According to PET-MAD-S 1.6 (machine-learned potential), tetragonal scheelite BiVO4 has a volume of the conventional unit cell (Z = 4) of 304.4 Å³.
At the r2SCAN+rVV10 level, LaSe2 in I4/mmm shows a volume of the unit cell (Z = 4) of 306.5 Å³.
According to DFT-r2SCAN, barium gold gallium sulfide (BaAu3GaS4) in C2/c has a cell volume of 955.8 Å³ and a number of formula units Z of 4.
According to r2SCAN+rVV10, ordered Rb1.5Na0.5NpSe3 in C2/m has a cell volume of 743.8 Å³ and a number of atoms in the cell of 24.
At the DFT-r2SCAN level, β-LiPb in Pm-3m shows a unit cell volume (Z = 1) of 44.38 Å³.
According to DFT-r2SCAN, niobium manganese silicide (NbMnSi) in Pnma has a volume of the conventional unit cell (12 atoms) of 169.3 Å³.
According to PW91, ordered NiSe0.5Te0.5 in P-3m1 has a unit-cell volume (8 atoms) of 136.9 Å³.
At the DFT-r2SCAN level, YBi7Zn16V8O48 in P1 shows a unit-cell volume (Z = 1) of 1031 Å³ and a volume per atom of 12.89 Å³.
According to vdW-DF-cx, δ-TiH2 has a unit cell volume (Z = 4) of 84.48 Å³ and a volume per atom of 7.040 Å³.
According to PBE+D3(BJ), Tl2Ga2Se3Te in P3m1 has a volume of the unit cell of 228.7 Å³ and a number of formula units Z of 1.
According to r2SCAN+D3(BJ), titanium iridium oxide (TiIrO4) in I4_1md has a unit cell volume of 252.6 Å³ and a number of atoms in the cell of 24.
According to DFT-PBEsol, B2 TaRu in Pm-3m has a unit cell volume of 30.96 Å³ and a number of formula units Z of 1.
At the DFT-PBEsol level, ordered Cd0.5Hg0.5Se in Cm shows a volume of the unit cell (16 atoms) of 455.8 Å³.
At the PET-OMat-S (machine-learned potential) level, MgMn3SeTe3 in C2 shows a volume of the unit cell of 498.2 Å³ and a number of atoms in the cell of 16.
At the WC level, InGa5As3Bi3 in P3m1 shows a unit cell volume (12 atoms) of 342.3 Å³ and a volume per atom of 28.52 Å³.
At the DFT-r2SCAN level, erbium vanadium oxide (ErVO4) in I4_1/amd shows a conventional cell volume of 310.8 Å³, a number of formula units Z of 4 and a volume per atom of 12.95 Å³.
According to PET-OMat-S (machine-learned potential), titanium palladium germanide (TiPdGe) in P-62m has a volume of the conventional unit cell of 142.7 Å³ and a number of formula units Z of 3.
At the DFT-r2SCAN level, thorium oxide (ThO2) in Fm-3m shows a unit cell volume of 175.8 Å³ and a number of formula units Z of 4.
According to PET-OMat-S (machine-learned potential), ordered CGe0.5Si2.5 in P3m1 has a volume of the conventional unit cell (8 atoms) of 119.4 Å³.
At the DFT-PBEsol level, Al5GaNP3As2 in Pm shows a volume of the unit cell (12 atoms) of 230.4 Å³ and a volume per atom of 19.20 Å³.
At the DFT-PBEsol level, PbZnSSe in Pmm2 shows a cell volume V of 110.5 Å³, a number of atoms in the cell of 4 and a volume per atom of 27.63 Å³.
According to DFT-PBEsol, gallium aluminum phosphide (GaAlP2) in R3m has a volume of the unit cell (hexagonal axes) of 243.5 Å³, a number of formula units Z of 3 and a volume per atom of 20.29 Å³.
At the DFT-r2SCAN level, Li2TiTeO6 in Pnn2 shows a conventional cell volume (20 atoms) of 209.0 Å³.
According to DFT-PBEsol, rock-salt ScSb in Fm-3m has a conventional cell volume (Z = 4) of 195.4 Å³.
At the DFT-PBEsol level, gallium aluminum nitride (GaAl2N3) in I-4m2 shows a unit cell volume (12 atoms) of 129.2 Å³.
According to PET-OMat-S+D3(BJ) (machine-learned potential), HfZr2S4Se2 in Cm has a volume of the conventional unit cell of 407.9 Å³ and a number of formula units Z of 2.
According to DFT (LDA), V3WRu2 intermetallic in P4/mmm has a unit cell volume of 79.41 Å³ and a number of formula units Z of 1.
According to SevenNet-l3i5 (machine-learned potential), gadolinium gallium oxide (GdGaO3) in C2/m has a unit cell volume of 281.1 Å³, a number of formula units Z of 4 and a volume per atom of 14.06 Å³.
According to PET-MAD-S 1.6+D3(BJ) (machine-learned potential), AsCl3 in R-3 has a unit-cell volume (hexagonal axes) of 730.1 Å³, a number of atoms in the cell of 24 and a volume per atom of 30.42 Å³.
At the DFT-HSE06 level, strontium indium oxide (SrIn2O4) in Fd-3m shows a cell volume of 844.5 Å³ and a number of atoms in the cell of 56.
At the BEEF-vdW level, gold indium antimonide (Au4InSb3) in Cmmm shows a unit cell volume (Z = 2) of 395.2 Å³ and a volume per atom of 24.70 Å³.
According to DFT-PBE, W3Ni2 intermetallic in P4/mmm has a volume of the unit cell (10 atoms) of 140.2 Å³.